First-principles data

crystal	method	hole barrier from the first layer into the second [eV]	computed first layer's gap [eV]	computed second layer's gap [eV]
La0.5Bi0.5Sc0.5In0.5O3/KNbO3 heterojunction (substrate: PbHf0.75Sn0.25O3(001))	a dielectric-dependent hybrid with spin–orbit coupling	0.384	4.017	2.694